DFT results

Compound & Space group & Case & Method & Remark & Result \\
\hline
CuGaGeTe₄ & I4̄, no. 82 & T/K = 600 & r2SCAN+rVV10 & - & a-axis phonon thermal conductivity κph 2.4 W/m·K; lattice thermal conductivity κl in the b direction 2.4 W/m·K; lattice thermal conductivity κl in the c direction 2.2 W/m·K \\
CaHfCu₄Al₂ & P6̄m2, no. 187 & - & DFT (r2SCAN) & - & E_f -0.28 eV/atom \\
Zr₆FeIn₂ & P6̄2m, no. 189 & - & DFT (r2SCAN) & - & calculated band-gap energy 0.00 eV \\
B₄C(010) (Cm) with a ScSe(100) (Fm3̄m) overlayer & - & - & r2SCAN+rVV10 & - & d_min (film–substrate) 2.16 Å \\
Bi₂ZnCoO₆ & R3, no. 146 & - & r2SCAN+U & - & elastic stiffness constant C11 241 GPa; elastic stiffness constant C12 129 GPa; elastic stiffness constant C13 67.1 GPa; elastic stiffness constant C33 149 GPa; elastic stiffness constant C44 46.0 GPa; elastic stiffness constant C14 9.0 GPa \\
Li₂SeI₆ & R3̄, no. 148 & - & r2SCAN+rVV10 & - & cohesive energy Ec 2.22 eV/atom; calculated density 4.79 g/cm3; DFT+SOC formation energy -0.590 eV/atom \\
thulium vanadate & I4₁/amd, no. 141 & - & DFT (r2SCAN) & - & ωLO,max 976 1/cm \\
Hf₂FeRh & Fm3̄m, no. 225 & - & DFT (r2SCAN) & - & DOS at the Fermi level 0.46 per eV per atom \\
UTaB₄ & P6/mmm, no. 191 & - & DFT (r2SCAN) & - & DOS at the Fermi level 0.36 per eV per atom \\
YZnSi & P6₃/mmc, no. 194 & - & DFT (r2SCAN) & - & 4d orbital population per Y atom (occupied states) 2.3; occupied Y 4d band center relative to the Fermi level -2.22 eV; 3d orbital population per Zn atom (occupied states) 9.9; occupied Zn 3d band center relative to the Fermi level -7.78 eV; 3p orbital population per Si atom (occupied states) 3.6; occupied Si 3p band center relative to the Fermi level -2.82 eV \\
Fm-3m Al(111) on Fm-3m Rb2Se(111) & - & - & r2SCAN+rVV10 with HSE06 band edges & this method failed a lab check: a barrier's change between two metals on one substrate & n-type SBH 0.0891 eV; p-type SBH 2.54 eV \\
Ti₂AlN & P6₃/mmc, no. 194 & Ag incorporated on the Al sublattice (AgAl), 25% Ag substitution & DFT-LDA & - & electronic DOS in a window of about ±0.4 eV centered on the Fermi energy 0.502 states/eV per atom \\